## Ba$_2$GaNbO$_6$ in Fm$\bar{3}$m, No. 225, under biaxial strain of -3% in the (111) plane
CHGNet 0.3.0 (machine-learned potential) results
energy relative to the unstrained cell: 21.95 meV/atom
mean in-plane stress, positive in tension: -9.067 GPa

## Ag$_2$AuCu in P4/mmm, No. 123
DFT (r2SCAN) results
density: 12.45 g/cm³
mean distance to the nearest neighbour: 2.729 Å
lattice constant a: 2.856 Å
lattice constant c: 7.791 Å
mean distance from the Ag site to its 12 nearest neighbours: 2.824 Å